Calculated properties

Calculations on BaGa4O7 in #15 with r2SCAN yield a unit cell volume (Z = 4) of 720.0 Å³.
Calculations on Ba2CaCuFe2F14 in #15 with r2SCAN+U yield a unit cell volume (Z = 4) of 1095 Å³.
Calculations on Fe2PtPd in #65 with MS0 yield a unit cell volume (Z = 2) of 107.9 Å³.
Calculations on Ba2ZnInN in #11 with r2SCAN+rVV10 yield a unit cell volume (10 atoms) of 289.8 Å³.
Calculations on AgNbO4 in P21/c with r2SCAN yield a unit cell volume of 140.8 Å³ and a number of formula units Z of 2.
Calculations on CuCrO2 in #166 with rVV10 yield a unit cell volume (hexagonal axes, 12 atoms) of 134.2 Å³.
With r2SCAN, we obtain for CaPd5 in #191 a unit cell volume of 107.4 Å³ and a number of atoms in the cell of 6.
Calculations on Ca2IrO4 in #55 with r2SCAN yield a unit cell volume of 173.7 Å³, a number of formula units Z of 2 and a volume per atom of 12.41 Å³.
With r2SCAN+rVV10, we obtain for Sr2HfS3 in P63/mmc a unit cell volume (12 atoms) of 269.2 Å³.
Calculations on Rb2Ge2Se5 in P-43m with r2SCAN+rVV10 yield a unit cell volume of 676.6 Å³ and a number of atoms in the cell of 18.
Calculations on RhCoAl2 in #123 with SevenNet-0 (machine-learned potential) yield a unit cell volume (Z = 1) of 50.66 Å³ and a volume per atom of 12.67 Å³.
Calculations on Ti4Al3Si4Ge in C2 with PBEsol yield a unit cell volume of 358.4 Å³, a number of atoms in the cell of 24 and a volume per atom of 14.93 Å³.
With r2SCAN, we obtain for ordered Mg0.5Zn1.5Rh in #11 a unit cell volume (12 atoms) of 169.0 Å³.
With PET-OMat-S (machine-learned potential), we obtain for TiPd7 in #187 a unit cell volume of 121.8 Å³ and a number of formula units Z of 1.
With PET-OMat-S (machine-learned potential), we obtain for 6H-SiC in #186 a unit cell volume (Z = 6) of 125.8 Å³.
With SevenNet-0 (machine-learned potential), we obtain for Ce2ZrS6 in P-3m1 a unit cell volume (9 atoms) of 203.8 Å³.
Calculations on CoNiBeSi in #99 with r2SCAN yield a unit cell volume (4 atoms) of 38.64 Å³.
With PBE, we obtain for SrPd in #63 a unit cell volume (8 atoms) of 222.7 Å³.
Calculations on SrPuO4 in #12 with r2SCAN yield a unit cell volume (Z = 2) of 163.3 Å³.
Calculations on Ba2YPaO6 in R-3 with r2SCAN yield a unit cell volume (hexagonal axes) of 502.5 Å³ and a number of atoms in the cell of 30.
Calculations on LiAuO in #139 with MACE-MPA-0+D3(BJ) (machine-learned potential) yield a unit cell volume (Z = 8) of 315.1 Å³ and a volume per atom of 13.13 Å³.
With r2SCAN, we obtain for Sr6Ag3AlSn2 in C2 a unit cell volume (Z = 2) of 797.9 Å³.
Calculations on YSc2Ga2N5 in #166 with PBEsol yield a unit cell volume (hexagonal axes, Z = 3) of 332.2 Å³.
With revPBE+D3(BJ), we obtain for cubic In2Ge2O7 a unit cell volume of 953.3 Å³, a number of atoms in the cell of 88 and a volume per atom of 10.83 Å³.